Simulation summary

| crystal | space group | case | method | result |
|---|---|---|---|---|
| Ba₂BN₂F | Pnma | partner: Ag(001) | r²SCAN | W_adh with Ag(001) (DFT, r²SCAN) 0.39 J/m2 |
| Ba₂SrO₃ | P-3m1 | - | r²SCAN | W_adh with Ag(001) (DFT, r²SCAN) 0.36 J/m2; r²SCAN-calculated excess energy per unit area of the interface with Ag(001) 1.07 J/m2; wetting ratio W_ad/2γ with Ag(001) (r²SCAN) 0.18 |